According to r²SCAN+rVV10, NbTeCl3 (space group C2) has a total spin moment per formula unit of 0.00 μB.

At the r²SCAN+rVV10 level, HfMnTe4 (space group P-3m1) (remark: another spin order may be lower) shows a total spin moment per formula unit of 3.05 μB.

According to r²SCAN, Mg3MoO6 (space group R-3) has a total spin moment per formula unit of 0.00 μB.

At the r²SCAN+U level, Zn2Mn6Sb16O33 (space group P1) shows a total spin moment per formula unit of 0.00 μB.

At the r²SCAN level, Zr3Co (space group P-3m1) (remark: the magnetic order is undecided) shows a total spin moment per formula unit of 0.00 μB.

According to r²SCAN, CaCu5-type YCo5 has a total spin moment per formula unit of 7.77 μB.

At the r²SCAN level, Cu2CdSiTe2Se2 (space group Fmm2) shows a total spin moment per formula unit of 0.00 μB.

At the r²SCAN level, SrPb2AuO6 (space group Cmmm) shows a total spin moment per formula unit of 0.00 μB.